Calculated properties

* FeLiRb2F6 (P4/mmm): r2SCAN+U total magnetic moment 0.00 μB/formula unit
* TaWCo3Cu (R3m): HSEsol (remark: another spin order may be lower) total magnetic moment 7.62 μB/formula unit
* Pd2O5S (P2/m): r2SCAN+rVV10 total magnetic moment 0.00 μB/formula unit
* Li11NaP4 (P3m1): r2SCAN+rVV10 total magnetic moment 0.00 μB/formula unit
* ReK2Cl4F2 (I4/mmm): DFT-r2SCAN total magnetic moment 0.00 μB/formula unit
* Co2Ga2Se5 (P-3m1): HISS (remark: another spin order may be lower) total magnetic moment 2.00 μB/formula unit
* NbFeBa2O6 (P4/mmm): DFT (LDA) (remark: not the ground state) total magnetic moment 3.78 μB/formula unit
* GaCu2Sr (R-3m): DFT-r2SCAN total magnetic moment 0.00 μB/formula unit
* ErTlTe2 (R-3m): HISS (remark: not the ground state; doubtful: the run may have ended in a false, metastable or unconverged electronic or spin state) total magnetic moment 2.67 μB/formula unit
* Co4ScB4 (P42/nmc): DFT-r2SCAN total magnetic moment 0.00 μB/formula unit
* Cs2ZnSiO4 (Fmm2): r2SCANh total magnetic moment 0.00 μB/formula unit
* XeF2N2O4 (P-1): optB86b-vdW total magnetic moment 0.00 μB/formula unit
* Co3FeSc2 (R-3m): DFT-HSE06 total magnetic moment 5.14 μB/formula unit
* W9Ce2O27 (P2/m): DFT-r2SCAN (remark: the magnetic order is undecided) total magnetic moment 1.53 μB/formula unit
* PbTiZrO2 (Cmcm): DFT (LDA) total magnetic moment 0.00 μB/formula unit
* GeV2O6 (P42/mnm): DFT-HSE06 total magnetic moment 0.00 μB/formula unit